Simulation summary

crystal & symmetry & theory & remark & magnetic moment [μB/formula unit] \\
\hline
CsErS2 & R-3m & r2SCAN50 & other calculations of this phase find no net moment & 3.0 \\